First-principles data

B5N4As (Imm2) was studied in PBEsol, where its lowest optical phonon at the zone centre (negative if imaginary) equals 217.7 cm⁻¹.
Within r2SCAN+rVV10, InNpI6 (C2) is found to have a field gradient Vzz (In) of -1.29 ×10²¹ V/m², a field gradient's asymmetry (In) of 0.73, a quadrupole coupling size (In) of 24.1 MHz and a highest NQR line (In) of 3.83 MHz.